Calculated properties

DFT-r2SCAN run on Sr2YIn3 (Cmmm) finished: E_above_hull = 33 meV atom⁻¹, E_coh = 3.03 eV/atom, total DOS at the Fermi energy = 0.49 per eV per atom, γ_bare = 6.90 mJ/(mol K²), mass density = 5.46 g cm⁻³
PBEsol+DMFT run on Nb4Mo3Pt (Pmmm) finished: Sommerfeld coefficient = 13.208 mJ/(mol K²)
PET-OMAD-S (machine-learned potential) run on magnesium hafnate (MgHfO3) (R3c) finished: lowest Γ-point phonon frequency excluding acoustic modes (imaginary reported as negative) = 154.9 cm-1, directionally averaged linear coefficient of thermal expansion (CTE) at 300 K = 8.330 10⁻⁶/K, average Grüneisen parameter at 300 K = 1.428, heat capacity Cp at 300 K = 97.10 J/(mol K), entropy at 298.15 K = 90.30 J/(mol K)
r2SCAN+U+rVV10 run on MnIrBr₆ (P-31m) finished: E_above_hull = 47 meV atom⁻¹, total DOS at the Fermi energy = 0.52 per eV per atom, γ_bare = 9.84 mJ/(mol K²), mass density = 5.41 g cm⁻³, formation energy with SOC = -0.627 eV/atom
DFT-r2SCAN run on Zr3TiN4 (R-3m) finished: E_above_hull = 48 meV atom⁻¹, E_coh = 7.02 eV/atom, total DOS at the Fermi energy = 0.34 per eV per atom, γ_bare = 6.40 mJ/(mol K²), mass density = 6.86 g cm⁻³
DFT-r2SCAN run on inverse spinel copper(II) gallate (CuGa2O4) (Imma) finished: phonon entropy Sph(50 K) = 4.9 J/(mol K), phonon entropy Sph(100 K) = 24.5 J/(mol K), phonon entropy Sph(200 K) = 76.3 J/(mol K), phonon entropy Sph(298 K) = 123.2 J/(mol K), phonon entropy Sph(600 K) = 227.5 J/(mol K), phonon entropy Sph(1000 K) = 312.9 J/(mol K); vs lab value: CuGa2O4 (Fd-3m): standard entropy 35 cal/(mol K) (298 K)
DFT-r2SCAN run on Sc6PdAs2Se3 (C2/m) finished: E_above_hull = 67 meV atom⁻¹, E_coh = 5.03 eV/atom, total DOS at the Fermi energy = 0.52 per eV per atom, γ_bare = 14.6 mJ/(mol K²), mass density = 5.16 g cm⁻³
PBEsol+DMFT run on Hf2Ni2Au (P4/mbm), (100) surface, 3.5 Å film finished: Sommerfeld coefficient = 13.285 mJ/(mol K²)
r2SCAN+rVV10 run on CeYbPo₃ (Cmcm) finished: E_coh = 4.07 eV/atom, total DOS at the Fermi energy = 1.19 per eV per atom, γ_bare = 14.00 mJ/(mol K²), mass density = 8.87 g cm⁻³
DFT-r2SCAN run on WCrSi₄ (P4/mmm) finished: E_above_hull = 21 meV atom⁻¹, E_coh = 5.29 eV/atom, total DOS at the Fermi energy = 0.06 per eV per atom, γ_bare = 0.84 mJ/(mol K²), mass density = 7.66 g cm⁻³, formation energy with SOC = -0.256 eV/atom
DFT-r2SCAN run on Ta₂Nb₂Mo₃ (R-3m) finished: E_above_hull = 84 meV atom⁻¹, E_coh = 6.60 eV/atom, total DOS at the Fermi energy = 0.80 per eV per atom, γ_bare = 13.23 mJ/(mol K²), mass density = 11.78 g cm⁻³, formation energy with SOC = -0.076 eV/atom
DFT-r2SCAN run on La₂YPd₄Ge₃ (P-4m2) finished: E_above_hull = 85 meV atom⁻¹, E_coh = 4.91 eV/atom, total DOS at the Fermi energy = 0.75 per eV per atom, γ_bare = 17.6 mJ/(mol K²), mass density = 8.03 g cm⁻³
DFT-r2SCAN run on Ca₅CuAu₂ (Pbam) finished: E_above_hull = 66 meV atom⁻¹, E_coh = 3.09 eV/atom, total DOS at the Fermi energy = 0.53 per eV per atom, γ_bare = 10.08 mJ/(mol K²), mass density = 4.89 g cm⁻³, formation energy with SOC = -0.456 eV/atom
a learned potential, harmonic, on a structure that the potential relaxed and DFT didn't run on V₃GaC₂ (P6₃/mmc) finished: edge ratio ν_high/ν_low of the lowest-lying vibrational band gap predicted by an ML potential (1 for a gapless spectrum) = 1.67, ZPE (MLIP) = 70.9 meV atom⁻¹, vibrational entropy at 298 K from a machine-learning potential = 105.6 J/(mol K)
DFT-r2SCAN run on HfRhGa₄ (Cmcm) finished: E_above_hull = 103 meV atom⁻¹, E_coh = 4.30 eV/atom, total DOS at the Fermi energy = 0.28 per eV per atom, γ_bare = 3.96 mJ/(mol K²), mass density = 9.41 g cm⁻³, formation energy with SOC = -0.440 eV/atom
DFT-r2SCAN run on Y5Al (P4/mmm) finished: E_above_hull = 49 meV atom⁻¹, E_coh = 4.15 eV/atom, total DOS at the Fermi energy = 0.76 per eV per atom, γ_bare = 10.74 mJ/(mol K²), mass density = 4.31 g cm⁻³